Computed values

Formula	Space group	System	Functional	Remark	Result
HfTa<sub>2</sub>C<sub>3</sub>	Immm	-	r2SCAN+DMFT at 600 K with a fixed double counting, paramagnetic	-	paramagnet's gap by DMFT 0.0 eV; mass enhancement by DMFT 1.03; largest instantaneous local moment along one axis by DMFT 1.60 μB; paramagnet's largest lasting local moment along one axis by DMFT 0.06 μB
zincblende gallium(III) arsenide	F-43m	C<sub>Ga</sub> defect	r2SCAN with HSE06 band edges	-	unpaired electrons (charge +1) 0.00; unpaired electrons (charge 0) 1; unpaired electrons (charge -1) 0.00
Ba<sub>2</sub>OsH<sub>6</sub>	Fm-3m	-	r2SCAN + SOC	-	valence split off energy 0.43 eV; valence spin splitting 0.00 meV; valence spin splitting coefficient α 0.00 eV Å; conduction spin splitting 0.00 meV; conduction spin splitting coefficient α 0.00 eV Å
amorphous Si0.6Al0.4O1.8 on 4H-SiC	-	-	r2SCAN with hybrid band edges	a learned potential made the glass	hole barrier 3.514 eV
Zr2WO4(PO4)2	Pbcn	self-trapped electron	r²SCAN	-	trapping energy 0.84 eV; level below conduction band 2.08 eV; distortion energy 1.24 eV; hopping barrier 0.18 eV
NaCaScF<sub>6</sub>	P4<sub>2</sub>nm	-	r²SCAN	-	mean electron mass 22.00 electron masses
BiZrO<sub>4</sub>	P-1	n-type carriers	r2SCAN + SOC	-	Seebeck coefficient at 900 K (doping 1e+18 per cm³) -651 μV/K; Seebeck coefficient at 900 K (doping 1e+19 per cm³) -454 μV/K; Seebeck coefficient at 900 K (doping 1e+20 per cm³) -259 μV/K; Seebeck coefficient at 900 K (doping 1e+21 per cm³) -84 μV/K
SrScSn	P4/nmm	(100) surface, 7.2 Å film	r²SCAN	-	work function 3.2 eV
K<sub>2</sub>NaInP<sub>2</sub>	Ibam	-	r2SCAN+rVV10	-	distance to the next valence band 0.07 eV
RbNpTiO<sub>5</sub>	C2/c	-	r²SCAN	-	site moments (Np) 1.79 μB
Co<sub>2</sub>TeO<sub>6</sub>	P-31m	-	r2SCAN+U+rVV10	-	barrier to sliding 2.33 meV/Å²
Sr₂Al₂TiGeB₂O₁₂	P-3	temperature: 300	Boltzmann equation in PET-MAD, on a structure that the potential relaxed and DFT didn't	-	mean lattice thermal conductivity at 300 K by the Boltzmann equation in a learned potential 4.04 W/(m K); lattice thermal conductivity in its best direction at 300 K by the Boltzmann equation in a learned potential 5.30 W/(m K); lattice thermal conductivity in its worst direction at 300 K by the Boltzmann equation in a learned potential 1.51 W/(m K); ratio of the best direction's lattice thermal conductivity to the worst's at 300 K by the Boltzmann equation in a learned potential 3.50; mean lattice thermal conductivity with one isotope of each element at 300 K by the Boltzmann equation in a learned potential 4.09 W/(m K); mean width of the phonons, as a share of their frequency, at 300 K by the Boltzmann equation in a learned potential 2.19 %
LaPd	Cmcm	-	r²SCAN	-	mean on site force constant (La) 67 N/m; mean on site force constant (Pd) 44 N/m
Tb2CuGe4O12	P-1	-	r²SCAN	-	elastic constant (C11) 131 GPa; elastic constant (C12) 75.9 GPa; elastic constant (C13) 85.9 GPa; elastic constant (C22) 177 GPa; elastic constant (C23) 85.2 GPa; elastic constant (C33) 198 GPa
Pd<sub>4</sub>CuZn<sub>3</sub>	I4/mmm	-	r²SCAN	-	nearest neighbours (Pd–Zn) 2.60 Å; nearest neighbours (Pd–Cu) 2.61 Å
LiCrV2O7	C2	-	r2SCAN+U	-	Curie Weiss temperature 7.7 K
InN	F-43m	-0.8% biaxial strain in the (001) plane	GGA-PBEsol	-	lowest optical phonon at the zone centre (negative if imaginary) 452.0 cm⁻¹
Cu₂AsBr₅	P1, no. 1	-	r2SCAN+rVV10 shifted to the HSE06 gap	-	refractive index at 589 nm (at 54° from a) 2.64; refractive index at 589 nm (at 48° from b) 2.85; refractive index at 589 nm (at 37° from c) 4.53
Rb<sub>2</sub>Na<sub>2</sub>PaSe<sub>4</sub>	C2/m	-	r2SCAN+rVV10 shifted to the HSE06 gap	-	calculated onset above band gap 0.46 eV; onset of direct absorption at 10 per μm 4.49 eV; direct absorption at 589 nm 0.00 per μm; efficiency of an ideal solar cell 0.5 μm thick by direct absorption 3.3 %
Dy<sub>3</sub>NiSi<sub>2</sub>	Pnma	-	r²SCAN	-	mean Bader charge (Dy) 1.44 e; mean Bader charge (Ni) -1.01 e; mean Bader charge (Si) -1.66 e
SrPbBr<sub>2</sub>Cl<sub>2</sub>	P-4m2	-	GGA-PBEsol	doubtful	mean electronic relative permittivity 4.193; long-wavelength refractive index (mean over directions) 2.048; birefringence (extraordinary less ordinary index) -0.052
Ni<sub>7</sub>Si	P-6m2	-	HSE06	-	density of states within about 0.2 eV of the Fermi level 0.255 states/eV per atom; spin polarisation near the Fermi level -7.91 %; largest spin moment on one atom 1.029 μB
Ta2NbSe6	C2/m	-	r2SCAN+rVV10	metallic, and in good metals electrons carry most of the heat	bulk over shear modulus 1.81; longitudinal sound speed 3.09 km/s; transverse sound speed 1.74 km/s; mean sound speed 1.94 km/s; Debye temperature 204 K; minimum lattice thermal conductivity 0.46 W/(m K)
Mg<sub>2</sub>PbZnSe<sub>4</sub>	I-42m	in the unit cell of Mg<sub>2</sub>HgZnSe<sub>4</sub>	HSE06	without LO-TO splitting	top optical phonon 304 cm⁻¹
copper germanate	R-3	-	r²SCAN	-	bulk over shear modulus 2.94; longitudinal sound speed 5.48 km/s; transverse sound speed 2.65 km/s; mean sound speed 2.98 km/s; Debye temperature 345 K; minimum lattice thermal conductivity 0.91 W/(m K)
Bi<sub>2</sub>AlCrO<sub>6</sub>	R3	-	r2SCAN+U	without LO-TO splitting	top optical phonon 721 cm⁻¹
Sc2S3	C2/m	Al on Sc's site, site 2a at 0 0 0, in the growth that favours it most	r2SCAN with HSE06 band edges	-	formation energy with Fermi level in mid gap 0.38 eV
LaScFe<sub>2</sub>Ge<sub>2</sub>C	Cm	-	r²SCAN	-	nearest neighbours (Fe–C) 1.82 Å; nearest neighbours (Fe–Ge) 2.36 Å; nearest neighbours (Sc–C) 2.47 Å; nearest neighbours (La–C) 2.76 Å
RuAl on top of AlSb(110)	-	-	r²SCAN	-	interface energy 0.71 J/m²
tetragonal Si<sub>3</sub>Ge(112) [diamond structure (110)] on tetragonal CdZnTe<sub>2</sub>(100) [zincblende (110)]	-	-	r2SCAN+rVV10	-	work of separation 1.21 J/m²; shortest distance across 2.32 Å; interface dipole 0.54 eV
Y<sub>2</sub>NiGa<sub>12</sub>	P4/nbm	-	r²SCAN	-	mean Bader basin volume (Y) 16.8 Å³; mean Bader basin volume (Ni) 14.3 Å³; mean Bader basin volume (Ga) 18.4 Å³
berlinite (aluminium phosphate)	P3<sub>1</sub>21	n-type carriers	r2SCAN + SOC	-	highest power factor over relaxation time (300 K) 2.9 ×10¹⁰ W/(m K² s); highest power factor over relaxation time (600 K) 8.4 ×10¹⁰ W/(m K² s); highest power factor over relaxation time (900 K) 15 ×10¹⁰ W/(m K² s)